First-principles data

crystal & symmetry & method & result \\
\hline
strontium calcium tin bromide SrCa$_{2}$SnBr$_{8}$ & P2/m & r2SCAN+rVV10 & m$_{e}$* along [101] 0.33 m_e; electron effective mass m$_{e}$* at 2° to [10$\bar{1}$] 22 m_e \\
Na3Cr(PO4)2 & C2/m & r2SCAN+U & effective mass of electrons along the crystallographic b axis 9.4 m_e \\
potassium silver titanium bromide KAgTiBr$_{6}$ & P$\bar{3}$1c & r2SCAN+rVV10 & electron effective mass in the ab plane 3.6 m_e; electron effective mass along c 9.2 m_e \\
KNpVO6 & C2 & DFT (r2SCAN) & m$_{e}$*[100] 3.8 m_e; effective mass of electrons along the crystallographic b axis 4.2 m_e \\
K$_{2}$SnS$_{2}$O$_{8}$ & R$\bar{3}$m & DFT (r2SCAN) & electron effective mass in the ab plane 1.0 m_e; electron effective mass along c 1.7 m_e \\
RhY$_{2}$SbO$_{7}$ & Imma & DFT (r2SCAN) & effective mass of electrons along the crystallographic b axis 0.63 m_e; electron effective mass along c 0.72 m_e; m$_{e}$*[100] 1.5 m_e \\
Rh$_{2}$S$_{3}$ (dirhodium trisulfide) & R$\bar{3}$ & DFT (r2SCAN) & electron effective mass in the ab plane 0.90 m_e; electron effective mass along c 0.43 m_e \\
Ba-Ca-Pb compound BaCaPb & Pnma & DFT (r2SCAN) & effective mass of electrons along the crystallographic b axis 0.14 m_e; electron effective mass along c 0.56 m_e; m$_{e}$*[100] 0.88 m_e \\
PrSiP$_{3}$ & Pna2$_{1}$ & DFT (r2SCAN) & m$_{e}$*[100] 0.30 m_e; electron effective mass along c 0.73 m_e; effective mass of electrons along the crystallographic b axis 6.0 m_e \\
potassium lithium chromium bromide K$_{2}$LiCrBr$_{6}$ & P$\bar{3}$m1 & r2SCAN+U+rVV10 & electron effective mass in the ab plane 1.7 m_e \\
Rb3SmDy2S6 & C2/m & r2SCAN+rVV10 & effective mass of electrons along the crystallographic b axis 0.49 m_e; m$_{e}$*[100] 0.49 m_e; electron effective mass perpendicular to the ab plane 0.68 m_e \\
RbNa3Ag2As2 & Pm & r2SCAN+rVV10 & effective mass of electrons along the crystallographic b axis 0.16 m_e; electron effective mass in a direction tilted 19 degrees from the perpendicular to the ab plane 0.30 m_e; m$_{e}$* (19° from [100]) 0.44 m_e \\